Calculated properties

According to r²SCAN+rVV10, Ag2 S2 Se1 Si1 (No. 36) has a conventional cell volume (24 atoms) of 531.4 Å³.

At the r2SCAN level, Ga1 La3 Te2 (No. 70) shows a unit cell volume (96 atoms) of 3236 Å³ and a volume per atom of 33.71 Å³.

At the revPBE+D3(BJ) level, Al2 As1 N1 (No. 115) shows a cell volume of 60.68 Å³ and a number of atoms in the cell of 4.

At the r2SCAN level, SrZnF5 (C2/c) shows a cell volume V of 443.2 Å³, a number of atoms in the cell of 28 and a volume per atom of 15.83 Å³.